{"formula": "Pm-3m SrTiO3(110), distorted by relaxation, on monolayer MoS2", "xc": "r²SCAN+rVV10", "remark": "this method missed its lab check", "optical dielectric constant of the film's bulk crystal along the film normal": 5.65}